DFT results

r2SCAN with HSE06 band edges predicts that a germanium-for-phosphorus substitution in rhombohedral boron subphosphide [No. 166] has a zero-phonon line energy E_ZPL for capture of an electron by the defect with charge 0 of 2.34 eV, a reorganisation energy λ for electron capture by a centre of charge 0 of 0.21 eV, a mean phonon energy ħω for electron capture at q = 0 of 91 meV, a S (Huang–Rhys, lower bound) for e⁻ capture at q = 0 of 2.3, a classical barrier for electron capture by multiphonon emission at a center of charge 0 of 5.47 eV and a PL band maximum ħω_max for radiative capture of a CBM electron in charge state 0 of 2.13 eV.
r2SCAN+rVV10 with HSE06 band edges predicts that a lanthanum-for-strontium substitution in monoclinic ThSrRb2S4 [No. 10] (remark: further charges may be stable) has a ZPL energy for hole capture by the 0 charge state of 2.89 eV, a relaxation energy for hole capture in charge state 0 of 0.38 eV, a ⟨ħω⟩ (h⁺ capture, initial q = 0) of 28 meV, a S (Huang–Rhys, lower bound) for h⁺ capture at q = 0 of 13.7, a classical barrier height E_b for nonradiative h⁺ capture at q = 0 of 4.11 eV and a free-to-bound emission peak (radiative hole capture, initial q = 0) of 2.51 eV.
DD-RSH-CAM gives a lanthanum-for-indium substitution in bixbyite indium sesquioxide (site 24d at 0.28 0 0.25) a zero-phonon line energy E_ZPL for capture of an electron by the defect with charge +1 of 2.46 eV, a reorganisation energy λ for electron capture by a centre of charge +1 of 1.23 eV, a mean phonon energy ħω for electron capture at q = +1 of 47 meV, a S (Huang–Rhys, lower bound) for e⁻ capture at q = +1 of 26.2, a classical barrier for electron capture by multiphonon emission at a center of charge +1 of 0.30 eV and a PL band maximum ħω_max for radiative capture of a CBM electron in charge state +1 of 1.22 eV.
r2SCAN with HSE06 band edges gives Mn on In's site in YInO3 [P63cm] (remark: further charges may be stable) a zero-phonon line energy E_ZPL for capture of an electron by the defect with charge +1 of 2.19 eV.
r2SCAN with HSE06 band edges gives a chlorine-for-oxygen substitution in tetragonal zirconium orthosilicate [No. 141] a ZPL energy for hole capture by the -1 charge state of 4.70 eV, a relaxation energy for hole capture in charge state -1 of 1.60 eV, a ⟨ħω⟩ (h⁺ capture, initial q = -1) of 82 meV, a S (Huang–Rhys, lower bound) for h⁺ capture at q = -1 of 19.6, a classical barrier height E_b for nonradiative h⁺ capture at q = -1 of 1.50 eV and a free-to-bound emission peak (radiative hole capture, initial q = -1) of 3.10 eV.
DD-RSH-CAM predicts that a cadmium self-interstitial in monoclinic ordered Hg0.5Cd0.5O [No. 12] (remark: further charges may be stable; The perfect crystal gains by a distortion that a defect or a carrier set off in the larger supercell, so it is probably unstable at 0 K, and these numbers are for the undistorted form) has a ZPL energy for hole capture by the +1 charge state of 1.90 eV, a relaxation energy for hole capture in charge state +1 of 0.87 eV, a ⟨ħω⟩ (h⁺ capture, initial q = +1) of 34 meV, a classical barrier height E_b for nonradiative h⁺ capture at q = +1 of 0.30 eV, a free-to-bound emission peak (radiative hole capture, initial q = +1) of 1.03 eV and a luminescence band width at 300 K for capture of a hole by the defect with charge +1 of 0.53 eV.
r2SCAN with HSE06 band edges predicts that a germanium self-interstitial in pseudowollastonite-type barium germanate [No. 15] (remark: further charges may be stable) has a ZPL energy for hole capture by the +1 charge state of 3.89 eV, a relaxation energy for hole capture in charge state +1 of 1.77 eV, a free-to-bound emission peak (radiative hole capture, initial q = +1) of 2.12 eV and a luminescence band width at 300 K for capture of a hole by the defect with charge +1 of 0.77 eV.
r2SCAN with HSE06 band edges gives an iron-for-zinc substitution in monoclinic ordered Hg0.5Zn0.5S [No. 8] (site 2a at 0.49 0 0.48) (remark: further charges may be stable) a ZPL energy for hole capture by the 0 charge state of 0.94 eV, a relaxation energy for hole capture in charge state 0 of 0.26 eV, a ⟨ħω⟩ (h⁺ capture, initial q = 0) of 32 meV, a S (Huang–Rhys, lower bound) for h⁺ capture at q = 0 of 8.1, a classical barrier height E_b for nonradiative h⁺ capture at q = 0 of 0.46 eV and a free-to-bound emission peak (radiative hole capture, initial q = 0) of 0.69 eV.
r2SCAN with HSE06 band edges predicts that an yttrium vacancy defect in rhombohedral YRbO2 [No. 166] has a zero-phonon line energy E_ZPL for capture of an electron by the defect with charge -2 of 3.07 eV, a reorganisation energy λ for electron capture by a centre of charge -2 of 1.02 eV, a mean phonon energy ħω for electron capture at q = -2 of 40 meV, a S (Huang–Rhys, lower bound) for e⁻ capture at q = -2 of 25.8, a classical barrier for electron capture by multiphonon emission at a center of charge -2 of 1.03 eV and a PL band maximum ħω_max for radiative capture of a CBM electron in charge state -2 of 2.05 eV.
r2SCAN with HSE06 band edges gives an oxygen self-interstitial in tetragonal PrNaO2 [No. 141] a ZPL energy for hole capture by the -2 charge state of 2.38 eV, a relaxation energy for hole capture in charge state -2 of 1.34 eV, a free-to-bound emission peak (radiative hole capture, initial q = -2) of 1.04 eV and a luminescence band width at 300 K for capture of a hole by the defect with charge -2 of 0.65 eV.
r2SCAN with HSE06 band edges predicts that Li on Mg's site in Ba3MgSb2O9 [P63/mmc] (remark: further charges may be stable) has a zero-phonon line energy E_ZPL for capture of an electron by the defect with charge 0 of 4.03 eV, a reorganisation energy λ for electron capture by a centre of charge 0 of 1.15 eV, a mean phonon energy ħω for electron capture at q = 0 of 50 meV, a S (Huang–Rhys, lower bound) for e⁻ capture at q = 0 of 23.0, a classical barrier for electron capture by multiphonon emission at a center of charge 0 of 1.80 eV and a PL band maximum ħω_max for radiative capture of a CBM electron in charge state 0 of 2.88 eV.
DFT-HSE06 gives a nickel-for-zirconium substitution in 1T-zirconium(IV) sulfide [No. 164] (remark: further charges may be stable) a zero-phonon line energy E_ZPL for capture of an electron by the defect with charge -1 of 1.07 eV, a reorganisation energy λ for electron capture by a centre of charge -1 of 0.58 eV, a mean phonon energy ħω for electron capture at q = -1 of 30 meV, a S (Huang–Rhys, lower bound) for e⁻ capture at q = -1 of 19.2, a classical barrier for electron capture by multiphonon emission at a center of charge -1 of 0.10 eV and a PL band maximum ħω_max for radiative capture of a CBM electron in charge state -1 of 0.49 eV.
r2SCAN with HSE06 band edges predicts that Ca vacancy in BaCaO2 [Pnma] (remark: further charges may be stable) has a zero-phonon line energy E_ZPL for capture of an electron by the defect with charge -1 of 3.12 eV, a reorganisation energy λ for electron capture by a centre of charge -1 of 0.96 eV, a mean phonon energy ħω for electron capture at q = -1 of 42 meV, a S (Huang–Rhys, lower bound) for e⁻ capture at q = -1 of 22.8, a classical barrier for electron capture by multiphonon emission at a center of charge -1 of 1.21 eV and a PL band maximum ħω_max for radiative capture of a CBM electron in charge state -1 of 2.16 eV.
r2SCAN with HSE06 band edges predicts that Si vacancy in MgGa2SiAs4 [I-42m] (remark: further charges may be stable) has a zero-phonon line energy E_ZPL for capture of an electron by the defect with charge +2 of 0.90 eV, a reorganisation energy λ for electron capture by a centre of charge +2 of 0.37 eV, a mean phonon energy ħω for electron capture at q = +2 of 14 meV, a S (Huang–Rhys, lower bound) for e⁻ capture at q = +2 of 27.6, a classical barrier for electron capture by multiphonon emission at a center of charge +2 of 0.18 eV and a PL band maximum ħω_max for radiative capture of a CBM electron in charge state +2 of 0.52 eV.
r2SCAN+rVV10 with HSE06 band edges gives a nitrogen-for-oxygen substitution in stibioclaudetite (SbAsO3) (site 4e at 0.35 0.64 0.45) (remark: further charges may be stable) a zero-phonon line energy E_ZPL for capture of an electron by the defect with charge 0 of 3.20 eV, a reorganisation energy λ for electron capture by a centre of charge 0 of 0.74 eV, a mean phonon energy ħω for electron capture at q = 0 of 50 meV, a S (Huang–Rhys, lower bound) for e⁻ capture at q = 0 of 14.7, a classical barrier for electron capture by multiphonon emission at a center of charge 0 of 2.05 eV and a PL band maximum ħω_max for radiative capture of a CBM electron in charge state 0 of 2.46 eV.
r2SCAN with HSE06 band edges predicts that antisite phosphorus on the zinc sublattice in rhombohedral Zn4KP3 [No. 166] (site 6c at 0 0 0.41) (remark: further charges may be stable) has a zero-phonon line energy E_ZPL for capture of an electron by the defect with charge +3 of 0.93 eV, a reorganisation energy λ for electron capture by a centre of charge +3 of 0.37 eV, a mean phonon energy ħω for electron capture at q = +3 of 24 meV, a S (Huang–Rhys, lower bound) for e⁻ capture at q = +3 of 15.6, a classical barrier for electron capture by multiphonon emission at a center of charge +3 of 0.21 eV and a PL band maximum ħω_max for radiative capture of a CBM electron in charge state +3 of 0.56 eV.